Computed values

We ran DFT-r2SCAN on Sc2CoPt (Fm-3m) and found that its ε2 at 3 eV excluding the intraband (Drude) term is 9.3 and its ε2 at 5 eV excluding the intraband (Drude) term is 11.
When CrFe3As4 (Pm) is calculated with DFT-r2SCAN, the shear elastic modulus is 65.2 GPa, the Young's modulus of elasticity is 151 GPa, the Poisson ratio (ν) is 0.16, the calculated density is 7.25 g cm⁻³, the incompressibility K is 73.4 GPa and the universal anisotropy index (5G_V/GR + KV/KR − 6) is 0.59.
When Cu2CdSiSe2S2 (No. 42) is calculated with DFT-r2SCAN, the vibrational Helmholtz energy A_vib at 50 K is 35 meV atom⁻¹, the vibrational Helmholtz energy A_vib at 100 K is 31 meV atom⁻¹, the vibrational Helmholtz energy A_vib at 200 K is 11 meV atom⁻¹, the vibrational Helmholtz energy A_vib at 298 K is -19 meV atom⁻¹, the vibrational Helmholtz energy A_vib at 600 K is -153 meV atom⁻¹ and the vibrational Helmholtz energy A_vib at 1000 K is -388 meV atom⁻¹.
When YRhPO (No. 129) is calculated with DFT-PBEsol, the lowest optical-branch frequency at the BZ center (negative for an imaginary mode) is 63.73 cm⁻¹.
When BaPd6Sb4 (P-6m2) is calculated with DFT-r2SCAN, the Drude plasma energy ħΩ_p is 3.83 eV, the root-mean-square Fermi velocity is 5.08 ×10⁵ m/s, the bulk resistivity × electron mean free path is 18.1 ×10⁻¹⁶ Ω m², the lowest Drude plasma frequency is 3.51 eV, the ħω_p (max) is 4.40 eV and the ρ0λ along the best axis is 13.8 ×10⁻¹⁶ Ω m².
We ran r2SCAN with HSE06's shift on a-Si0.71P0.19Sr0.1O1.995 (remark: a learned potential made the glass) and found that its calculated Tauc bandgap Eg is 7.198 eV and its optical constant n at 633 nm is 1.507.
When the (001) surface of BaPtAl2 (Cmcm) (11.0 Å film) is calculated with DFT-PBEsol, the electron work function is 3.51 eV.
We ran SevenNet-0 (machine-learned potential) on V4InC2Sb (No. 187) and found that its elastic tensor component C44 is 46.45 GPa, its isotropic Poisson ratio (VRH) is 0.360, its vL (polycrystal) is 5.477 km/s, its polycrystalline shear wave velocity is 2.561 km/s and its ΘD (elastic) is 360.5 K.
We ran optB86b-vdW on a 2D sheet of AsP (No. 11) (1-layer-thick film) and found that its surface ionization energy is 5.70 eV.
We ran DFT-r2SCAN on BaAs2O6 (C2/c) and found that its electron effective mass for density of states calculations is 0.53 mₑ, its conduction-band effective DOS at 300 K is 9.6e+18 per cm³, its CB1–CB2 separation is 1.42 eV, its effective mass of a hole (m*h) is 2.8 mₑ, its hole DOS mass mdh is 5.0 mₑ and its effective density of states in the valence band at 300 K is 2.8e+20 per cm³.
When Si on Ga's site next to Zn on Ga's site in zinc-blende GaAs (F-43m) is calculated with DFT-r2SCAN, the Eb for Si_{Ga}^{+} + Zn_{Ga}^{-} -> (Si_{Ga}-Zn_{Ga})^{0} (isolated defects minus complex) is 0.30 eV.
We ran DFT-r2SCAN on Tc5Co (No. 65) and found that its shear elastic modulus is 137 GPa and its Young's modulus of elasticity is 355 GPa.